formula & symmetry & system & functional & mean lattice thermal conductivity at 300 K by the Boltzmann equation in r2SCAN, with one element's mass changed [W/(m K)] & lattice thermal conductivity in its best direction at 300 K by the Boltzmann equation in r2SCAN, with one element's mass changed [W/(m K)] & lattice thermal conductivity in its worst direction at 300 K by the Boltzmann equation in r2SCAN, with one element's mass changed [W/(m K)] & ratio of the best direction's lattice thermal conductivity to the worst's at 300 K by the Boltzmann equation in r2SCAN, with one element's mass changed & mean lattice thermal conductivity with one isotope of each element at 300 K by the Boltzmann equation in r2SCAN, with one element's mass changed [W/(m K)] & mean width of the phonons, as a share of their frequency, at 300 K by the Boltzmann equation in r2SCAN, with one element's mass changed [%] \\
\hline
Si3C2S2 & P-4m2, No. 115 & temperature: 300, mass of: C, mass: 28.0 & Boltzmann equation in r²SCAN+D4, with C's mass set to 28 & 99.46 & 146.15 & 6.08 & 24.03 & 106.86 & 0.22 \\